With r2SCAN meta-GGA, we obtain for orthorhombic NbTl₂RbO₄ in No. 44 (remark: with spin-orbit coupling) an E_compound − E_competing phases of 36 meV/atom.
With r2SCAN+rVV10, we obtain for orthorhombic GaTeI in No. 62 an E_compound − E_competing phases of -37 meV/atom.